{"formula": "tetragonal CuNdP₂", "sg": "I4̄m2, no. 119", "xc": "DFT-HSE06", "remark": "another spin order may be lower", "net magnetic moment [μB/formula unit]": 2.98}
{"formula": "cubic zinc thioaluminate (ZnAl₂S₄)", "sg": "Fd3̄m, no. 227", "xc": "r2SCAN+rVV10", "net magnetic moment [μB/formula unit]": 0.00}
{"formula": "CrB-type RuTh", "xc": "DFT-r2SCAN", "net magnetic moment [μB/formula unit]": 0.00}
{"formula": "hexagonal CuLiO₂", "sg": "P6₃mc, no. 186", "xc": "DFT-r2SCAN", "net magnetic moment [μB/formula unit]": 0.00}
{"formula": "rhombohedral HNi₃Si", "sg": "R3̄c, no. 167", "xc": "DFT-r2SCAN", "net magnetic moment [μB/formula unit]": 0.00}
{"formula": "Sr2MnO3Cl", "sg": "P4/nmm", "xc": "r2SCAN+rVV10", "net magnetic moment [μB/formula unit]": 4.00}
{"formula": "BaTaO2(OH)3", "sg": "P1", "xc": "r2SCAN+rVV10", "net magnetic moment [μB/formula unit]": 0.00}
{"formula": "Ta2Mo2Se5Te3", "sg": "P3m1", "xc": "r2SCAN+rVV10", "remark": "another spin order may be lower", "net magnetic moment [μB/formula unit]": 1.55}
{"formula": "CrBr3", "sg": "R-3", "xc": "PBE+D3", "remark": "D3 may have made this false", "net magnetic moment [μB/formula unit]": 3.0}
{"formula": "tetragonal Cl₇CsW₂", "sg": "P4₂/mmc, no. 131", "xc": "r2SCAN+U+rVV10", "net magnetic moment [μB/formula unit]": 0.00}
{"formula": "Ir3Pt2Sn4Bi2", "sg": "P-3m1", "xc": "DFT-r2SCAN", "net magnetic moment [μB/formula unit]": 0.00}
{"formula": "Pd3Co3Pt2Ni2", "sg": "P4mm", "xc": "DFT-r2SCAN", "remark": "another spin order may be lower", "net magnetic moment [μB/formula unit]": 9.55}
{"formula": "hexagonal AgCaP", "sg": "P6̄2m, no. 189", "xc": "DFT-r2SCAN", "net magnetic moment [μB/formula unit]": 0.00}
{"formula": "orthorhombic Ga₂O₈SbTa", "sg": "Imm2, no. 44", "xc": "DFT-r2SCAN", "net magnetic moment [μB/formula unit]": 0.00}
{"formula": "CrFe2AuN", "sg": "P4/mmm", "xc": "DFT-PBEsol", "remark": "another spin order may be lower", "net magnetic moment [μB/formula unit]": 6.08}
{"formula": "hexagonal barium platinate (BaPtO₃)", "sg": "P6₃/mmc, no. 194", "xc": "DFT-HSE06", "net magnetic moment [μB/formula unit]": 0.00}